Computed values

orthorhombic magnesium telluromolybdate (MgMoTeO6) (space group P21212), H at an interstitial site
functional: r2SCAN+rVV10 with HSE06 band edges
trap level Et − Ev (+/0): 2.78 eV
donor ionization energy (+/0): 1.41 eV

La3Ni2Si3 (space group Cmcm)
functional: DFT (r2SCAN)
maximum ρλ over the transport axes: 48.8 ×10⁻¹⁶ Ω m²

rhabdophane-type samarium orthophosphate (space group P6422), calculated at 300 K
functional: DFT (r2SCAN)
third-order force as a percentage of the second-order force for classical thermal displacements: 12
percent 4-phonon contribution to τ⁻¹ of heat-carrying phonons: 8
wave-like tunneling share of κL in percent: 5

orthorhombic Na3Ti2O2(PO4)2F (space group Fmm2)
functional: r2SCAN shifted to the HSE06 gap
direct absorption onset at α = 1 μm⁻¹: 5.66 eV
calculated E_onset − Eg: 0.38 eV
direct absorption onset at α = 10 μm⁻¹: 5.69 eV
coefficient of direct absorption for 589 nm light: 0.00 per μm
ideal PCE at 0.5 μm absorber thickness (direct transitions only): 0.0 %

C6H6Au2N4Sn (space group C2/c)
functional: r2SCAN+rVV10
tin electric field gradient (Vzz): -68.1 ×10²¹ V/m²
η of the EFG at Sn: 0.03

hexagonal Zr3AsP2 (space group P63/mmc)
functional: DFT (r2SCAN)
mean Zr Bader volume: 13.9 Å³
mean As Bader volume: 26.3 Å³
mean P Bader volume: 23.6 Å³

monoclinic BaNbV2O8 (space group C2/m)
functional: r2SCAN+U
current spin polarisation P: 100 %

cubic NbFe2 (space group Fd-3m), ferromagnetically ordered
functional: DFT-PBEsol
a-axis lattice constant: 6.682 angstrom
mass per unit volume: 9.109 g/cm³
average nearest-neighbor distance: 2.498 angstrom

LaNi2SbC (space group Cmcm)
functional: hybrid DFT (HSE06)
average DOS within approximately ±0.2 eV of the Fermi level: 0.475 states/eV per atom

orthorhombic LaLuAg2Cu2Zn6 (space group Imm2), +1.6% equibiaxial strain in (010)
functional: DFT (r2SCAN)
lowest optical-branch frequency at the BZ center (negative for an imaginary mode): 48.88 cm⁻¹

tetragonal PtAuSn4 (space group P4/mmm)
functional: DFT (r2SCAN)
K0: 87 GPa

orthorhombic FeCo5Al6 (space group Cmmm)
functional: DFT (r2SCAN)
mean Bader charge on iron atoms: -2.14 e
mean Bader charge on cobalt atoms: -2.04 e
mean Bader charge on aluminum atoms: 2.05 e